Simulation summary

[r²SCANh] Li2ZnO2 (I-42d): net moment = 0.00 μB/formula unit
[r²SCAN+rVV10] Ac4As3Br (Pm-3m): net magnetic moment = 0.00 μB per formula unit
[vdW-DF] CuMoO4 (C2/c): net magnetic moment per formula unit = 0.90 μB
[r2SCAN] Ti2Ag3AuGa2 (P4mm) (remark: another spin order may be lower): total spin moment = 2.36 μB/formula unit
[HSE06] TiSi39C40 (Pmm2): magnetic moment per formula unit = 0.00 μB
[r2SCAN] Mo5Si2As (Fmmm): magnetic moment = 0.00 μB/formula unit
[PBEsol] IrAg2Ni (I4/mmm) (remark: another spin order may be lower): magnetic moment = 0.94 μB/formula unit
[r2SCAN] LiYO2 (P4/nmm): net moment = 0.00 μB/formula unit
[r²SCAN+D4] SiCl2 (C2/m): magnetic moment = 0.00 μB per formula unit
[PBEsol] Fe2Ir2Pd3 (R3m) (remark: another spin order may be lower): total magnetic moment per formula unit = 5.78 μB
[LAK] CoPtF4 (Cmmm) (remark: doubtful: the run may have ended in a false, metastable or unconverged electronic or spin state; another spin order may be lower): magnetic moment = 3.09 μB per formula unit
[r²SCAN+rVV10] ZrNi2Si2 (I4/mmm): magnetic moment per formula unit = 0.00 μB